DFT results

eta-Ti3N2
functional: DFT-r2SCAN
bulk modulus B0: 219 GPa

CuBaSi2P3 (space group P21/m, #11), valence-band holes
functional: r2SCAN with spin–orbit coupling
remark: The undoped crystal's own electrons and holes change the coefficient by 10 μV/K or more up to 10¹⁸ per cm³ at 900 K, and the second set's often at heavier doping and lower temperature too. Those values hang on the gap, and on giving electrons and holes the same relaxation time. r2SCAN usually makes a gap too narrow. HSE06 gives these bands a gap of 1.13 eV
largest ratio of power factor to scattering time at 600 K: 14 ×10¹⁰ W/(m K² s)
largest ratio of power factor to scattering time at 900 K: 24 ×10¹⁰ W/(m K² s)

o-phosphorus pentoxide, Cu_i center
functional: DD-RSH-CAM
ε(+2/+1) − Ev: 5.20 eV
Ec − ε(+2/+1): 5.56 eV
ε(+1/-1) − Ev: 7.50 eV
Ec − ε(+1/-1): 3.26 eV

Bi3Y6TeSe2 (space group C2/m, #12)
functional: r2SCAN+rVV10
nearest-neighbour bond length d(Y–Se): 2.95 Å
nearest-neighbour bond length d(Y–Bi): 3.04 Å
nearest-neighbour bond length d(Y–Te): 3.06 Å

SnZnMn6 (space group Pm, #6), P = 8 GPa
functional: DFT-r2SCAN
mean atomic volume: 14.4 Å³ per atom

Mn3Li (space group Fm-3m, #225)
functional: DFT-r2SCAN
mean atomic volume: 14.6 Å³ per atom

GaMg2Sr8 (space group C2/m, #12)
functional: DFT-r2SCAN
elastic constant C46: 2.9 GPa

CaHf5TiTaCo7Sb8 (space group R3m), temperature: 300
functional: Boltzmann equation in PET-MAD, on a structure that the potential relaxed and DFT didn't
MLIP-BTE ⟨κ_lat⟩ at 300 K: 6.19 W m-1 K-1
lattice thermal conductivity (LTC) along the highest-LTC direction, MLFF-based BTE, 300 K: 8.00 W m-1 K-1
MLIP-BTE phonon thermal conductivity at 300 K, minimised over all directions: 2.55 W m-1 K-1
κph anisotropy ratio (max/min, 300 K, MLFF + BTE): 3.14
average lattice thermal conductivity without isotope scattering at 300 K from the Boltzmann transport equation with a machine-learned interatomic potential: 6.23 W m-1 K-1
mean relative phonon linewidth at 300 K (BTE, machine-learning potential): 0.60 %

Ga2In3Zn9 (space group Immm, #71)
functional: DFT-r2SCAN
L* (CIELAB colour): 95
CIELAB red-green coordinate a*: 1
yellowness (b*): -1
chroma C*: 2

Pd3TiLa2Sb4 (space group P-4m2, #115)
functional: DFT-r2SCAN
ρ × λ (worst axis): 126 ×10⁻¹⁶ Ω m²
charge-current spin polarization Pj: -50 %

MnHf2 (space group I4/mmm, #139)
functional: HSEsol+SOC
calculated bandgap energy: 0.00 eV

HoTaO4 (holmium tantalate) (space group C2/c, #15), Ta_i center, growth conditions most conducive to defect formation
functional: r2SCAN with HSE06 band edges
charge-state +5 formation energy (EF at the VB maximum): -12.65 eV
charge-state +4 formation energy (EF at the VB maximum): -9.44 eV
charge-state +3 formation energy (EF at the VB maximum): -6.52 eV
charge-state +2 formation energy (EF at the VB maximum): -2.92 eV
charge-state 0 formation energy (EF at the VB maximum): 5.04 eV

Ge7Si9 (space group P1)
functional: DFT-r2SCAN
hole effective mass at 25° from the a axis: 0.27 mₑ
hole mass along an axis tilted 11° from [101]: 0.31 mₑ
effective hole mass at 3 degrees from the direction perpendicular to the a–c plane: 0.32 mₑ

CdZn2Te3 (space group Cc)
functional: PBEsol+D3
formation energy from the elements: -0.22 eV/atom

MgV2O6 (magnesium metavanadate) (space group C2/m, #12), temperature: 300
functional: Boltzmann equation in PET-MAD, on a structure that the potential relaxed and DFT didn't
MLIP-BTE ⟨κ_lat⟩ at 300 K: 4.53 W m-1 K-1
lattice thermal conductivity (LTC) along the highest-LTC direction, MLFF-based BTE, 300 K: 6.14 W m-1 K-1
MLIP-BTE phonon thermal conductivity at 300 K, minimised over all directions: 3.11 W m-1 K-1
κph anisotropy ratio (max/min, 300 K, MLFF + BTE): 1.98
average lattice thermal conductivity without isotope scattering at 300 K from the Boltzmann transport equation with a machine-learned interatomic potential: 4.54 W m-1 K-1
mean relative phonon linewidth at 300 K (BTE, machine-learning potential): 3.86 %

HfNH (space group F-43m, #216), 600 K
functional: DFT-r2SCAN
κL: 14 W m-1 K-1
isotopically pure κph: 14 W m-1 K-1
κph with boundary scattering for 100 nm grains: 9.3 W m-1 K-1
thermal diffusivity of the lattice: 4.4 mm²/s
constant-volume heat capacity: 3.26 MJ/(m³ K)
Cv-weighted anharmonic phonon linewidth as % of frequency: 2.6